Computed values

Task: estimate the PBE result for NaCl (F-43m).
Answer: volume of the conventional unit cell 243.3 Å³ and number of formula units Z 4

Q: What does PET-MAD-S 1.6 (machine-learned potential) give for the francium silver indium chloride Fr2AgInCl6 (Fm-3m, no. 225)?
A: The cell volume V (Z = 4) is 1165 Å³.

Task: estimate the r2SCAN result for C11b CuHf2.
Answer: conventional cell volume 111.0 Å³ and number of atoms in the cell 6

Task: estimate the SOGGA result for BiIn2SbTe4 (P2/m, no. 10).
Answer: volume of the unit cell 246.4 Å³ and number of formula units Z 1

Q: What does r2SCAN+rVV10 give for Cr2AsTe6 (P-31m, no. 162)?
A: The unit cell volume (9 atoms) is 237.2 Å³.

Q: What does r2SCAN give for the La-Cu-Ga compound LaCuGa (C2/m, no. 12)?
A: The volume of the unit cell (12 atoms) is 258.6 Å³.

Task: estimate the PBEsol result for CsRbAu (Cmcm).
Answer: unit cell volume 606.7 Å³, number of formula units Z 4 and volume per atom 50.56 Å³

Task: estimate the PBEsol result for the cesium bismuth fluoride CsBi2F7 (Cmmm, no. 65).
Answer: cell volume (20 atoms) 390.6 Å³

Task: estimate the WC result for L12 SnPd3.
Answer: volume of the unit cell 63.44 Å³ and number of formula units Z 1

Task: estimate the r2SCAN+rVV10 result for CdSnGe2Te4 (P4/mmm).
Answer: cell volume 222.6 Å³ and number of atoms in the cell 8

Q: What does PET-OMat-S (machine-learned potential) give for the Nb-V-Au compound Nb3VAu4 (I4/mmm, no. 139)?
A: The unit-cell volume is 276.3 Å³, the number of formula units Z is 2 and the volume per atom is 17.27 Å³.

Task: estimate the SOGGA result for Cu3AsS2Se2 (Fmm2, no. 42).
Answer: unit cell volume 611.5 Å³, number of formula units Z 4 and volume per atom 19.11 Å³

Q: What does PET-OMat-S+D3(BJ) (machine-learned potential) give for wurtzite CdSe (P63mc)?
A: The volume of the conventional unit cell (4 atoms) is 114.9 Å³.

Q: What does r2SCAN+rVV10 give for the manganese aluminum arsenide Mn3AlAs3 (P21/m, no. 11)?
A: The unit cell volume is 468.4 Å³ and the number of atoms in the cell is 28.

Task: estimate the LDA result for GeBi2Te4 (I-4m2, no. 119).
Answer: cell volume V (Z = 2) 440.1 Å³

Task: estimate the r2SCAN+rVV10 result for the cesium lead niobium bromide Cs2PbNb6Br18 (R-3, no. 148).
Answer: unit-cell volume (hexagonal axes) 2331 Å³ and number of formula units Z 3

Q: What does PBE give for the indium oxide In2O (Pn-3m, no. 224)?
A: The volume of the conventional unit cell (6 atoms) is 134.2 Å³.

Q: What does MEAM (force field) give for the Zr-Ag compound ZrAg2 (I4/mmm, no. 139) (remark: doubtful: it relaxed to a cell whose proportions differ from the given one's by over 8%)?
A: The conventional cell volume is 113.4 Å³ and the number of atoms in the cell is 6.

Q: What does PBEsol give for ZnGeAs2 (R3m)?
A: The volume of the conventional unit cell (hexagonal axes) is 271.3 Å³ and the number of formula units Z is 3.

Task: estimate the PBEsol result for the silver palladium germanide AgPd2Ge (Fm-3m, no. 225).
Answer: conventional cell volume (16 atoms) 241.3 Å³

Q: What does r2SCAN+rVV10 give for Rb4Ce3DyS8 (R-3m)?
A: The unit cell volume (hexagonal axes) is 1389 Å³ and the number of atoms in the cell is 48.

Q: What does r2SCAN+rVV10 give for the aluminum vanadium oxide AlVO4 (C2/m, no. 12)?
A: The unit cell volume (Z = 4) is 253.0 Å³.

Task: estimate the r2SCAN result for La2Ni8As (Amm2).
Answer: unit cell volume 328.0 Å³ and number of atoms in the cell 22

Q: What does r2SCAN give for the niobium arsenide NbAs (P63/mmc, no. 194)?
A: The conventional cell volume is 71.30 Å³, the number of atoms in the cell is 4 and the volume per atom is 17.82 Å³.

Q: What does rVV10 give for Cd3SnSe2Te2 (Pm, no. 6)?
A: The unit cell volume (8 atoms) is 222.3 Å³.

Q: What does PBEsol give for Ti3Al (Pmmn)?
A: The unit cell volume is 129.4 Å³, the number of formula units Z is 2 and the volume per atom is 16.17 Å³.

Task: estimate the LDA result for TiO2 (P3221).
Answer: unit-cell volume (Z = 3) 172.3 Å³

Task: estimate the r2SCAN result for Al4Tl4P4Sb3As (P3m1, no. 156).
Answer: unit-cell volume (16 atoms) 434.9 Å³

Task: estimate the PET-OMat-S (machine-learned potential) result for WS3 (P4/mbm) (remark: doubtful: it relaxed to a cell whose proportions differ from the given one's by over 8%).
Answer: volume of the conventional unit cell 643.1 Å³, number of formula units Z 4 and volume per atom 40.19 Å³

Q: What does PBE+D3 give for the zinc tin bromide ZnSnBr6 (R3, no. 146)?
A: The unit cell volume (hexagonal axes, 24 atoms) is 718.3 Å³ and the volume per atom is 29.93 Å³.

Q: What does r2SCANh give for Be3Zn4H4Te5 (P1, no. 1)?
A: The cell volume V is 325.0 Å³ and the number of formula units Z is 1.

Q: What does r2SCAN give for GaIn4P4Sb (Imm2, no. 44)?
A: The unit-cell volume is 525.3 Å³ and the number of formula units Z is 2.